First-principles data

Q: What does r2SCAN+rVV10 give for ScInSnF6 [P3m1]?
A: The switching energy barrier ΔE (upper limit) is 257 meV per atom, the upper bound to the double-well depth of the polar distortion is 257 meV per atom, the ideal polarisation reversal field (upper limit) is 51.4 MV/cm and the nonpolar reference energy per atom above the polar state is 257 meV per atom.

Task: estimate the r²SCAN result for BeGeN2 [Pna2_1, orthorhombic].
Answer: switching energy barrier ΔE (upper limit) 293 meV per atom, upper bound to the double-well depth of the polar distortion 293 meV per atom and nonpolar reference energy per atom above the polar state 293 meV per atom

Task: estimate the r²SCAN result for SnB4S7 [Pmn2_1, orthorhombic].
Answer: switching energy barrier ΔE (upper limit) 168 meV per atom, upper bound to the double-well depth of the polar distortion 78.4 meV per atom and nonpolar reference energy per atom above the polar state 78.4 meV per atom

Task: estimate the r²SCAN result for Na3Ca3AlP4 [P6_3mc, hexagonal].
Answer: switching energy barrier ΔE (upper limit) 87.4 meV per atom, upper bound to the double-well depth of the polar distortion 87.4 meV per atom and nonpolar reference energy per atom above the polar state 87.4 meV per atom

Q: What does r²SCAN give for aluminum vanadate (AlVO4) [Pnc2, orthorhombic]?
A: The switching energy barrier ΔE (upper limit) is 356 meV per atom, the ideal polarisation reversal field (upper limit) is 233 MV/cm and the nonpolar reference energy per atom above the polar state is 356 meV per atom.

Task: estimate the r²SCAN result for ordered Ga0.25Al0.75N [Cm, monoclinic].
Answer: switching energy barrier ΔE (upper limit) 404 meV per atom, upper bound to the double-well depth of the polar distortion 264 meV per atom, ideal polarisation reversal field (upper limit) 161 MV/cm and nonpolar reference energy per atom above the polar state 264 meV per atom

Q: What does r²SCAN give for Sn2B2O5 [P1, triclinic]?
A: The switching energy barrier ΔE (upper limit) is 263 meV per atom, the upper bound to the double-well depth of the polar distortion is 43.9 meV per atom, the ideal polarisation reversal field (upper limit) is 157 MV/cm and the nonpolar reference energy per atom above the polar state is 43.9 meV per atom.

Q: What does r2SCAN+rVV10 give for C6H2Ag2N2O4 [P43]?
A: The switching energy barrier ΔE (upper limit) is 200 meV per atom, the upper bound to the double-well depth of the polar distortion is 181 meV per atom, the ideal polarisation reversal field (upper limit) is 204 MV/cm and the nonpolar reference energy per atom above the polar state is 181 meV per atom.